Simulation summary

formula; space group; theory; result; observed
monoclinic MoAlCa2O6; P21/c; r2SCAN+U; "energy above the convex hull 8 meV per atom; crystal density 4.55 g/cm3"; -
monoclinic AcCeLi2Se4; P2/m; r2SCAN+rVV10; "energy above the convex hull 66 meV per atom; cohesive energy of the solid 4.69 eV per atom; crystal density 5.50 g/cm3; formation energy per atom including spin-orbit coupling -1.911 eV per atom"; -
BaAu2GeTe2S2; C2; r2SCAN+rVV10; "energy above the convex hull 119 meV per atom; cohesive energy of the solid 3.82 eV per atom; crystal density 6.58 g/cm3; formation energy per atom including spin-orbit coupling -0.668 eV per atom"; -
monoclinic TcSrO4F; C2/m; r2SCAN; "energy above the convex hull 80 meV per atom; cohesive energy of the solid 5.27 eV per atom; crystal density 3.34 g/cm3"; -
monoclinic aluminum sulfide; Cc; r2SCAN; "energy above the convex hull 0.0 meV per atom; cohesive energy of the solid 4.45 eV per atom; crystal density 2.28 g/cm3"; "Al2S3 (P61): cohesive energy 4.59 eV per atom (heats of formation); Al2S3 (wurtzite, P63mc): density 2.55 g/cm³"
rhombohedral AcCs2IO6; R-3m; r2SCAN; "energy above the convex hull 28 meV per atom; cohesive energy of the solid 4.08 eV per atom; crystal density 6.11 g/cm3; formation energy per atom including spin-orbit coupling -1.750 eV per atom"; -
P2SeO7; Pa-3; r2SCAN; "energy above the convex hull 114 meV per atom; cohesive energy of the solid 4.50 eV per atom; crystal density 3.10 g/cm3"; -
monoclinic AuSbS2; C2/c; r2SCAN+rVV10; "energy above the convex hull 45 meV per atom; cohesive energy of the solid 3.37 eV per atom; crystal density 6.35 g/cm3; formation energy per atom including spin-orbit coupling -0.159 eV per atom"; -
V3O5F; P-1; r2SCAN+U; "energy above the convex hull 11 meV per atom; crystal density 4.53 g/cm3"; -
RbYCoCl6; C2; r2SCAN+U+rVV10; "energy above the convex hull 42 meV per atom; crystal density 2.74 g/cm3"; -
monoclinic Ni3NbMg2Sb3; Cc; r2SCAN; "energy above the convex hull 0.0 meV per atom; cohesive energy of the solid 3.99 eV per atom; crystal density 6.98 g/cm3; formation energy per atom including spin-orbit coupling -0.492 eV per atom"; -
K2Na2P2S6; C2/m; r2SCAN+rVV10; "energy above the convex hull 9 meV per atom; cohesive energy of the solid 3.53 eV per atom; crystal density 2.09 g/cm3"; -